Calculated properties

Zn2LiRu [P4/mmm]
functional: PBEsol+DMFT
electronic specific-heat coefficient γ: 3.876 mJ/(mol K²)

Ni2LaMgAs2 [P-3m1]
functional: PBEsol+DMFT
electronic specific-heat coefficient γ: 8.496 mJ/(mol K²)

Pd2PtTeS4Se [P1]
functional: PBEsol+DMFT
electronic specific-heat coefficient γ: 8.253 mJ/(mol K²)

PbPdI6 [R-3m], (0001) biaxial strain, ε = +0.75%
functional: PBEsol+DMFT
electronic specific-heat coefficient γ: 5.968 mJ/(mol K²)

Sn4NiIr [R-3m]
functional: PBEsol+DMFT
electronic specific-heat coefficient γ: 6.324 mJ/(mol K²)

Ga2TiMg [P4/mmm], +0.8% uniaxial strain parallel to [001]
functional: PBEsol+DMFT
electronic specific-heat coefficient γ: 4.336 mJ/(mol K²)

Ni3Ir2(10-11) surface [R-3m], d_slab = 4.5 Å
functional: PBEsol+DMFT
electronic specific-heat coefficient γ: 49.005 mJ/(mol K²)

Al3Co2Fe2Si [P4/mmm], P4/mmm-ordered, unlike-pair fraction 25%
functional: PBEsol+DMFT
electronic specific-heat coefficient γ: 15.624 mJ/(mol K²)

SnCrO4 [I-4m2]
functional: PBEsol+DMFT
electronic specific-heat coefficient γ: 100.68 mJ/(mol K²)

Cu10PtCo [C2/m]
functional: PBEsol+DMFT
electronic specific-heat coefficient γ: 52.49 mJ/(mol K²)

CrC [Cmcm]
functional: PBEsol+DMFT
electronic specific-heat coefficient γ: 3.322 mJ/(mol K²)

Mo4InB2P [P-6m2]
functional: PBEsol+DMFT
electronic specific-heat coefficient γ: 10.392 mJ/(mol K²)

Fe3CrTa4 [I4/mmm], I4/mmm-ordered, unlike-pair fraction 42%
functional: PBEsol+DMFT
electronic specific-heat coefficient γ: 41.920 mJ/(mol K²)

AlCo2Ir(1 1 0) surface [P4/mmm], d_slab = 3.7 Å
functional: PBEsol+DMFT
electronic specific-heat coefficient γ: 37.504 mJ/(mol K²)

Nb2S2SeTe [Pm]
functional: PBEsol+DMFT
electronic specific-heat coefficient γ: 12.678 mJ/(mol K²)

Al3TaTi2 [P2/m]
functional: PBEsol+DMFT
electronic specific-heat coefficient γ: 10.266 mJ/(mol K²)

Cr2GaC [C2/m]
functional: PBEsol+DMFT
electronic specific-heat coefficient γ: 27.268 mJ/(mol K²)
lab value: Cr2GaC (Cr2AlC type, P63/mmc): Sommerfeld coefficient = 20.248 mJ/(mol K²) (specific heat)

ZrNi4Zn2Ge [P4/mmm]
functional: PBEsol+DMFT
electronic specific-heat coefficient γ: 13.064 mJ/(mol K²)

W3VTe8 [P-6m2]
functional: PBEsol+DMFT
electronic specific-heat coefficient γ: 19.16 mJ/(mol K²)

AgCo3Ru [R3m], pressurized to 4 GPa
functional: PBEsol+DMFT
electronic specific-heat coefficient γ: 54.00 mJ/(mol K²)

CaNiN [P42/mmc]
functional: PBEsol+DMFT
electronic specific-heat coefficient γ: 5.010 mJ/(mol K²)

SnVS3Se [P3m1]
functional: PBEsol+DMFT
electronic specific-heat coefficient γ: 38.850 mJ/(mol K²)

CuBa2O3 [Immm], uniaxial [001] strain of +1%, laterally clamped
functional: PBEsol+DMFT
electronic specific-heat coefficient γ: 2.022 mJ/(mol K²)

Ni2ZrSc [Fm-3m]
functional: PBEsol+DMFT
electronic specific-heat coefficient γ: 8.908 mJ/(mol K²)